Computed values

Zr5Pt3 in P63/mcm, No. 193 by r2SCAN -> vibrational contribution to the entropy at 50 K 51.2 J/(mol K), vibrational contribution to the entropy at 100 K 138.4 J/(mol K), vibrational contribution to the entropy at 200 K 258.4 J/(mol K), vibrational contribution to the entropy at 298 K 334.4 J/(mol K), vibrational contribution to the entropy at 600 K 471.2 J/(mol K), vibrational contribution to the entropy at 1000 K 572.8 J/(mol K)
BaRh(PO4)2 in C2/m, No. 12 by r2SCAN -> vibrational contribution to the entropy at 50 K 19 J/(mol K), vibrational contribution to the entropy at 100 K 60 J/(mol K), vibrational contribution to the entropy at 200 K 143 J/(mol K), vibrational contribution to the entropy at 298 K 214 J/(mol K), vibrational contribution to the entropy at 600 K 377 J/(mol K), vibrational contribution to the entropy at 1000 K 517 J/(mol K)
InO(OH) in Pmn21, No. 31 by r2SCAN -> vibrational contribution to the entropy at 50 K 3.6 J/(mol K), vibrational contribution to the entropy at 100 K 14.8 J/(mol K), vibrational contribution to the entropy at 200 K 40.0 J/(mol K), vibrational contribution to the entropy at 298 K 62.0 J/(mol K), vibrational contribution to the entropy at 600 K 112.0 J/(mol K), vibrational contribution to the entropy at 1000 K 155.2 J/(mol K)
Al4SiO8 in C2/m, No. 12 by r2SCAN -> vibrational contribution to the entropy at 50 K 1 J/(mol K), vibrational contribution to the entropy at 100 K 16 J/(mol K), vibrational contribution to the entropy at 200 K 74 J/(mol K), vibrational contribution to the entropy at 298 K 140 J/(mol K), vibrational contribution to the entropy at 600 K 312 J/(mol K), vibrational contribution to the entropy at 1000 K 464 J/(mol K)
CsCN7 in P212121, No. 19 by r2SCAN -> vibrational contribution to the entropy at 50 K 41.4 J/(mol K), vibrational contribution to the entropy at 100 K 89.1 J/(mol K), vibrational contribution to the entropy at 200 K 153.9 J/(mol K), vibrational contribution to the entropy at 298 K 200.7 J/(mol K), vibrational contribution to the entropy at 600 K 306.0 J/(mol K), vibrational contribution to the entropy at 1000 K 403.2 J/(mol K)
α-SrGe(PO4)2 by r2SCAN -> vibrational contribution to the entropy at 50 K 12 J/(mol K), vibrational contribution to the entropy at 100 K 46 J/(mol K), vibrational contribution to the entropy at 200 K 121 J/(mol K), vibrational contribution to the entropy at 298 K 190 J/(mol K), vibrational contribution to the entropy at 600 K 349 J/(mol K), vibrational contribution to the entropy at 1000 K 487 J/(mol K)
Ag2TiTeO6 in R3 by r2SCAN -> vibrational contribution to the entropy at 50 K 33 J/(mol K), vibrational contribution to the entropy at 100 K 83 J/(mol K), vibrational contribution to the entropy at 200 K 169 J/(mol K), vibrational contribution to the entropy at 298 K 240 J/(mol K), vibrational contribution to the entropy at 600 K 391 J/(mol K), vibrational contribution to the entropy at 1000 K 513 J/(mol K)
InSb-IV in Cmcm, No. 63 by r²SCAN+rVV10 -> vibrational contribution to the entropy at 50 K 21.8 J/(mol K), vibrational contribution to the entropy at 100 K 48.0 J/(mol K), vibrational contribution to the entropy at 200 K 80.0 J/(mol K), vibrational contribution to the entropy at 298 K 99.4 J/(mol K), vibrational contribution to the entropy at 600 K 134.0 J/(mol K), vibrational contribution to the entropy at 1000 K 159.4 J/(mol K); vs observed: InSb (zincblende, F-43m): standard entropy 86.2 J/(mol K) (298 K)
Li2Pt(OH)6 in P-3, No. 147 by r²SCAN+rVV10 -> vibrational contribution to the entropy at 50 K 10 J/(mol K), vibrational contribution to the entropy at 100 K 39 J/(mol K), vibrational contribution to the entropy at 200 K 114 J/(mol K), vibrational contribution to the entropy at 298 K 184 J/(mol K), vibrational contribution to the entropy at 600 K 356 J/(mol K), vibrational contribution to the entropy at 1000 K 507 J/(mol K)
CuHg2AlS4 in I-4, No. 82 by r2SCAN -> vibrational contribution to the entropy at 50 K 56.0 J/(mol K), vibrational contribution to the entropy at 100 K 116.0 J/(mol K), vibrational contribution to the entropy at 200 K 212.8 J/(mol K), vibrational contribution to the entropy at 298 K 281.6 J/(mol K), vibrational contribution to the entropy at 600 K 413.6 J/(mol K), vibrational contribution to the entropy at 1000 K 514.4 J/(mol K)
CsCl-type ScCu by r2SCAN -> vibrational contribution to the entropy at 50 K 8.8 J/(mol K), vibrational contribution to the entropy at 100 K 27.0 J/(mol K), vibrational contribution to the entropy at 200 K 55.0 J/(mol K), vibrational contribution to the entropy at 298 K 73.6 J/(mol K), vibrational contribution to the entropy at 600 K 107.6 J/(mol K), vibrational contribution to the entropy at 1000 K 132.8 J/(mol K)
β-Ag2CdI4 in I-42m, No. 121 by r²SCAN+rVV10 -> vibrational contribution to the entropy at 50 K 107.1 J/(mol K), vibrational contribution to the entropy at 100 K 200.9 J/(mol K), vibrational contribution to the entropy at 200 K 312.9 J/(mol K), vibrational contribution to the entropy at 298 K 380.8 J/(mol K), vibrational contribution to the entropy at 600 K 501.9 J/(mol K), vibrational contribution to the entropy at 1000 K 590.8 J/(mol K)